* YRhH₆ (R3̄m, #166): r²SCAN volume of the conventional unit cell (hexagonal axes) 196.8 Å³, number of atoms in the cell 24
* BaSi₂O₅ (Cmce, #64): r²SCAN volume of the conventional unit cell (64 atoms) 715.5 Å³
* MoAs (I4₁md, #109): GGA-PBEsol volume of the conventional unit cell 127.3 Å³, number of formula units Z 4, volume per atom 15.91 Å³
* Mg₆Cd₂Zn₄Te₃S₉ (Pm, #6): GGA-PBEsol volume of the conventional unit cell (Z = 1) 576.0 Å³
* ScSbSe₂Te (R3m, #160): optB88-vdW volume of the conventional unit cell (hexagonal axes) 423.5 Å³, number of atoms in the cell 15
* hcp Ta: r²SCAN volume of the conventional unit cell (2 atoms) 36.96 Å³
* SnCdSe₂ (P6₃mc, #186): sX-LDA volume of the conventional unit cell (8 atoms) 239.4 Å³
* La₆InPb₂ (P6̄2m, #189): r²SCAN volume of the conventional unit cell 310.9 Å³, number of formula units Z 1, volume per atom 34.54 Å³
* Cu₂GaBS₄ (I4̄, #82): r²SCAN+rVV10 volume of the conventional unit cell 257.4 Å³, number of formula units Z 2, volume per atom 16.09 Å³
* MgCrF₆ (R3̄, #148): HSE volume of the conventional unit cell (hexagonal axes) 309.4 Å³, number of formula units Z 3
* CsLi₄NbO₅ (P1̄, #2): r²SCAN volume of the conventional unit cell 272.8 Å³, number of atoms in the cell 22, volume per atom 12.40 Å³
* Ge2In2STe4 (R3m): vdW-DF-C09 volume of the conventional unit cell (hexagonal axes, 27 atoms) 754.8 Å³
* Pb(OH)2 (Pnnm): r²SCAN+rVV10 volume of the conventional unit cell (10 atoms) 132.2 Å³
* CuTlSn2P4 (C2): GGA-PBEsol volume of the conventional unit cell (16 atoms) 375.3 Å³
* Li₃PmTb₂S₆ (C2/m, #12): r²SCAN volume of the conventional unit cell 504.2 Å³, number of formula units Z 2
* inverse spinel NiFe2O4 (Imma): HSE volume of the conventional unit cell 289.5 Å³, number of atoms in the cell 28, volume per atom 10.34 Å³
* AlZn₃P₂ (C2/m, #12): GGA-PBEsol volume of the conventional unit cell 378.5 Å³, number of atoms in the cell 24
* CoNiGe₂ (P4/mmm, #123): GGA-PBEsol volume of the conventional unit cell 48.80 Å³, number of formula units Z 1, volume per atom 12.20 Å³
* Ta₁₆B₁₅ (Imm2, #44): r²SCAN volume of the conventional unit cell 717.3 Å³, number of formula units Z 2, volume per atom 11.57 Å³
* KBiO₃ (R3̄c, #167): HSE volume of the conventional unit cell (hexagonal axes) 1025 Å³, number of atoms in the cell 60
* TaMoSiC3 (P3m1): HISS volume of the conventional unit cell 72.80 Å³, number of atoms in the cell 6, volume per atom 12.13 Å³
* CrFe₂ZnN (P4/mmm, #123): GGA-PBEsol volume of the conventional unit cell (5 atoms) 51.59 Å³
* Rb₂TeO₂F₄ (I4/m, #87): r²SCAN volume of the conventional unit cell (Z = 2) 344.3 Å³
* cubic ZrO₂ (Fm3̄m, #225): r²SCAN+rVV10 volume of the conventional unit cell 131.0 Å³, number of atoms in the cell 12
* Eu₃SnI₈ (P1, #1): r²SCAN+rVV10 volume of the conventional unit cell (12 atoms) 479.3 Å³
* PtCu (Pm3̄m, #221): PET-OMat-S (machine-learned potential) volume of the conventional unit cell 27.46 Å³, number of atoms in the cell 2
* TiReTc (P-3m1): r²SCAN volume of the conventional unit cell 88.32 Å³, number of atoms in the cell 6
* Sr₃SSe₂ (P3̄m1, #164): PET-MAD-S 1.6 (machine-learned potential) volume of the conventional unit cell (Z = 1) 178.3 Å³
* AgSbS (C2/m, #12): r²SCAN volume of the conventional unit cell (Z = 4) 296.7 Å³
* Mg₅CdO₆ (C2/m, #12): MS2 volume of the conventional unit cell 238.9 Å³, number of atoms in the cell 24, volume per atom 9.955 Å³
* NaBaAgSnTe₄ (I4̄, #82): r²SCAN volume of the conventional unit cell 573.3 Å³, number of atoms in the cell 16
* MgBr₂ (Pnma, #62): r²SCAN+rVV10 volume of the conventional unit cell (Z = 4) 313.4 Å³